According to PET-OMAD-S (machine-learned potential), GaBP2 (space group P-4m2) has a polycrystalline shear modulus in the Voigt-Reuss-Hill approximation of 70.64 GPa, a Hill Young's modulus E_H of 175.8 GPa, a c11 of 217.3 GPa, a c12 of 47.56 GPa, a c13 of 74.48 GPa and a c33 of 205.4 GPa. At the r2SCAN meta-GGA level, gamma-TiAl (at p = 4 GPa) shows a phonon resistivity ρ_ph perpendicular to c at T = 300 K of 13.59 μΩ cm, a phonon-limited electrical resistivity ρ_c at 300 K of 24.44 μΩ cm, a λ_ep of 0.380 and an electron MFP at 300 K of 6.431 nm. Experiment gives TiAl (phase not stated) at ambient pressure a resistivity of 48.5 μΩ cm (fused sample). According to r2SCAN meta-GGA, GdZr4C4N (space group P4/nmm) has a volume per atom of 13.5 A^3/atom. At the SevenNet-l3i5+D3(BJ) (machine-learned potential) level, Rb2PtGe2 (space group P-3m1) shows a lowest optical-branch frequency at the BZ center (negative for an imaginary mode) of -60.85 cm⁻¹. According to r2SCAN meta-GGA, LaSiBO5 (space group P3121) has a formation enthalpy of -3.25 eV/atom. At the rev-vdW-DF2 level, a 2D sheet of HfZrSe2Te2 (space group P2/m) (layer count 1) shows a mean density of states in a window of roughly ±0.2 eV centred on E_F of 0.128 states/eV per atom. According to PBE+rVV10L, CaCuP (space group P6_3/mmc) (remark: doubtful) has a mean density of states in a window of roughly ±0.2 eV centred on E_F of 0.095 states/eV per atom. According to r2SCAN meta-GGA, LiAl3Ti2O9 (space group C2/m) has a formation enthalpy of -3.16 eV/atom. At the DFT (PBEsol) level, rock-salt VC (space group Fm-3m) shows an electrical resistivity at 300 K of 28.1 μΩ cm. In experiments on it, the resistivity is 156 μΩ cm (B1). According to PET-MAD, harmonic (on a structure that the potential relaxed and DFT didn't), BaTl4 (space group I4/mmm) (element: Ba) has a lowest Γ-point optical phonon frequency from a machine-learned potential (negative if imaginary) of 15 cm⁻¹, a highest zone-centre mode wavenumber from an ML force field neglecting LO/TO splitting of 108 cm⁻¹, a minimum phonon frequency over cell-doubling q-points with a machine-learned interatomic potential (negative values denote imaginary frequencies) of 16 cm⁻¹, a most negative phonon frequency (MLIP, 0 if no imaginary modes) of 0 cm⁻¹, a maximum phonon frequency (machine-learning potential) of 118 cm⁻¹ and a MLIP-predicted mean phonon wavenumber of 59 cm⁻¹. According to r2SCAN+rVV10, Nb2SnSb3 (space group Fmm2) has a ρ_calc of 8.46 g cm⁻³, a cohesive energy of 4.50 eV/atom and a N(E_F) of 0.531 per eV per atom. At the PBE+D3(BJ) level, ReMoSe4 (space group P-6m2) shows a lowest optical-branch frequency at the BZ center (negative for an imaginary mode) of 30.58 cm⁻¹. According to r2SCAN+U, KPbFe2O3F3 (space group R32) has a ρ_calc of 5.99 g cm⁻³ and a formation energy ΔE_cp relative to the most competing phases of 62 meV per atom. At the r2SCAN+rVV10 level, KPtAl (space group P4/nmm) shows a computed electronic band gap of 0.00 eV. At the optB86b-vdW level, BiSbCl2 (space group C2/m) shows a magnetic moment per atom of 0.00 μ_B/atom. According to r2SCAN+U+rVV10, K2MoCl6 (space group I4/mmm) has a formation enthalpy of -1.67 eV/atom. In the lab, K2MoCl6 (Fm-3m) shows a formation enthalpy of -1475 kJ/mol (single crystal, 298 K).